Computed values

CsCa(CO3)F (P-62m) | DFT-r2SCAN | powder SHG coefficient: 0.94 pm/V | largest second-harmonic generation d coefficient for all-parallel polarisations: 1.36 pm/V | Miller's delta: 0.280 pm/V
titanium ruthenium copper telluride (Ti<sub>8</sub>RuCu<sub>2</sub>Te) (P-1) | HSE06+D3 | net magnetic moment μ: 0.00 Bohr magnetons per atom
intermetallic BaGa<sub>2</sub>Sn<sub>4</sub> (Cmmm) | DFT-r2SCAN | calculated band gap E<sub>g</sub>: 0.00 eV
glassy ZnInO<sub>x</sub> (Zn:In = 58:42) | r2SCAN+rVV10 (remark: a learned potential made the glass) | mass density (ρ): 6.276 g/cm3 | E-modulus: 102.035 GPa | average coordination number of the cations: 4.721 | average bond distance: 2.067 Å | formation energy: -1.644 eV per atom
double perovskite LiLa<sub>2</sub>IrO<sub>6</sub> | r2SCAN shifted to the HSE06 gap | index of refraction at 61° to the a-axis for a wavelength of 589 nm: 2.25 | index of refraction at 589 nm for light polarized 27° from the c-axis: 2.12 | index of refraction for b-polarized light (589 nm): 2.81
TiTeHI (R3m) | rVV10 | lowest Γ-point phonon frequency excluding acoustic modes (imaginary reported as negative): 84.62 cm-1
strontium palladium titanium oxide (Sr<sub>2</sub>PdTiO<sub>5</sub>) (Cmcm) | DFT-r2SCAN | calculated minimum direct band gap: 1.53 eV | calculated electronic band gap E<sub>g</sub> with SOC included: 1.23 eV
intermetallic FeNi<sub>2</sub>Pt<sub>3</sub> (Cmmm) | DFT-r2SCAN | N(E<sub>F</sub>) with SOC: 0.78 per eV per atom | E<sub>coh</sub> (SOC): 5.08 eV per atom
NiAs-type ScTe (10-11) surface | DFT-r2SCAN | vacuum work function: 2.60 eV
lutetium cobalt carbide (LuCoC) (P4/nmm) | PBEsol+DMFT at 600 K with a fixed double counting | relative DMFT spectral weight of the magnetic ions at the poorer gap edge (taken as 0 for no gap or a gap set by a wide band): 0.00 %
sodium molybdenum chloride (NaMoCl<sub>6</sub>) (R-3), +1% uniaxial strain along [0001] | DFT-r2SCAN | lowest Γ-point phonon frequency excluding acoustic modes (imaginary reported as negative): -369.7 cm-1
barium strontium sulfide (BaSr<sub>2</sub>S<sub>3</sub>) (Immm) | r2SCAN+rVV10 | rms atomic displacement of barium per Cartesian direction at 0 K: 0.038 Å | rms atomic displacement of strontium per Cartesian direction at 0 K: 0.043 Å | rms atomic displacement of sulfur per Cartesian direction at 0 K: 0.055 Å